Calculated properties

With PBE+U, we obtain for rhombohedral BaEu2WO6 [R-3, rhombohedral] (remark: another spin order may be lower) a total spin moment of 14.0 μB per formula unit.